First-principles data

| formula | space group | case | functional | remark | result |
|---|---|---|---|---|---|
| HNbSSe | R3m | - | r²SCAN+rVV10 | - | modulus of the sulfur nuclear quadrupole coupling e²Qq/h 3.79 MHz; position of the highest-frequency peak in the sulfur NQR spectrum 1.90 MHz |
| O8Ta2Zn3 | C2/c | neutral zinc monovacancy (V_Zn), site 4e at 0 0.24 0.25, Zn-rich | r²SCAN | - | defect formation energy without geometry optimisation 7.58 eV; ΔM_tot 2 μ_B |
| In6Ni6Sr | Immm | - | r²SCAN | - | real part of the dielectric function at 633 nm -4.6; imaginary part of the dielectric function at 633 nm 14 |
| 1L-antimonene/ZrC(100) interface | - | - | r²SCAN+rVV10 with HSE06 band edges | the sheet didn't stay whole; this method failed a lab check: a barrier's change between two contacts, against spectra | n-type barrier height 0.917 eV; p-type barrier height 0.552 eV |
| MgN4Ta2Ti(10-10) surface | P-3m1 | - | r²SCAN | - | work function φ 3.57 eV |
| FeNi2(001) surface | Cmmm | - | r²SCAN | - | E_surf 2.59 J m-2 |
| GeO6Se2 | P21/c | fluorine substituting for oxygen (F_O), site 4e at 0.29 0.71 0.59 | r²SCAN with HSE06 band edges | - | E_ZPL (electron capture, initial charge +1) 3.14 eV; E_rel (e⁻ capture at q = +1) 2.12 eV; mean phonon energy ħω for electron capture at q = +1 49 meV; lower bound on the Huang–Rhys factor S for electron capture in charge state +1 43.3; classical NMP barrier (e⁻ capture, initial charge state +1) 0.12 eV; emission peak energy for radiative electron capture in charge state +1 1.02 eV |
| neodymium tantalate (NdTaO4) | P21/c | - | r²SCAN | - | energy offset between the first and second valence bands 0.00 eV |